First-principles data

r²SCAN run on AuSn₄ alloyed with Cu at 2 of 4 Au positions and Pb at 5 of 16 Sn positions finished: relative formation volume = 0.442 %, formation energy relative to the pure elements = -0.00893 eV/atom, decomposition energy (compound minus competing phases) = 0.053 eV/atom
r²SCAN run on Cu5Sn4 with Ag on 7 of 15 Cu sites finished: relative formation volume = -1.99 %, formation energy relative to the pure elements = 0.0131 eV/atom, decomposition energy (compound minus competing phases) = 0.0484 eV/atom
r²SCAN run on Au₈Al₃ alloyed with In at 5 of 12 Al positions finished: relative formation volume = -3.66 %, formation energy relative to the pure elements = -0.219 eV/atom, decomposition energy (compound minus competing phases) = 0.0079 eV/atom
r²SCAN run on Ag₃Sn alloyed with Al at 1 of 6 Sn positions finished: relative formation volume = -4.66 %, formation energy relative to the pure elements = -0.0120 eV/atom, decomposition energy (compound minus competing phases) = 0.0010 eV/atom
r²SCAN run on Cu₁₁Sb₃ alloyed with Bi at 3 of 6 Sb positions (remark: it fails the test of stability) finished: relative formation volume = -9.99 %, formation energy relative to the pure elements = 0.1414 eV/atom, decomposition energy (compound minus competing phases) = 0.1414 eV/atom
r²SCAN run on Cu₁₁Sb₃ crystal finished: relative formation volume = -11.3 %, formation energy relative to the pure elements = 114.8 kJ/mol, decomposition energy (compound minus competing phases) = 115 kJ/mol
r²SCAN run on Au5Zn8 with Ni on 3 of 10 Au sites finished: relative formation volume = -2.06 %, formation energy relative to the pure elements = -0.204 eV/atom, decomposition energy (compound minus competing phases) = 0.0047 eV/atom
r²SCAN run on Ag₉In₄ crystal finished: relative formation volume = -6.21 %, formation energy relative to the pure elements = -70.3 kJ/mol, decomposition energy (compound minus competing phases) = -18 kJ/mol
r²SCAN run on Ni₃Sn₄ alloyed with Pd at 3 of 9 Ni positions finished: relative formation volume = -10.3 %, formation energy relative to the pure elements = -0.334 eV/atom, decomposition energy (compound minus competing phases) = 0.0019 eV/atom
r²SCAN run on Ni₂In₃ alloyed with Fe at 4 of 8 Ni positions and Ga at 4 of 12 In positions (remark: it fails the test of stability) finished: relative formation volume = -10.14 %, formation energy relative to the pure elements = -0.0883 eV/atom, decomposition energy (compound minus competing phases) = 0.1080 eV/atom
r²SCAN run on AuSn alloyed with Fe at 1 of 10 Au positions finished: relative formation volume = 1.35 %, formation energy relative to the pure elements = -0.1543 eV/atom, decomposition energy (compound minus competing phases) = 0.0256 eV/atom
r²SCAN run on PtAl alloyed with Pd at 6 of 12 Pt positions finished: relative formation volume = -6.91 %, formation energy relative to the pure elements = -1.04 eV/atom, decomposition energy (compound minus competing phases) = -0.017 eV/atom
r²SCAN run on PdSn₃ crystal finished: relative formation volume = -5.93 %, formation energy relative to the pure elements = -115.96 kJ/mol, decomposition energy (compound minus competing phases) = 5.44 kJ/mol, Young's modulus E = 82.800 GPa, bulk modulus B = 73.3 GPa, shear modulus of elasticity = 31.5 GPa
r²SCAN run on Ni₃In₇ crystal finished: relative formation volume = -10.19 %, formation energy relative to the pure elements = -176.1 kJ/mol, decomposition energy (compound minus competing phases) = -14.8 kJ/mol
r²SCAN run on Au3In with Ni on 2 of 18 Au sites and Pb on 1 of 6 In sites (remark: it fails the test of stability) finished: relative formation volume = -3.13 %, formation energy relative to the pure elements = -0.0928 eV/atom, decomposition energy (compound minus competing phases) = 0.0334 eV/atom
r²SCAN run on AuPb₃ alloyed with Al at 10 of 24 Pb positions (remark: it fails the test of stability) finished: relative formation volume = 4.77 %, formation energy relative to the pure elements = -0.0872 eV/atom, decomposition energy (compound minus competing phases) = 0.17 eV/atom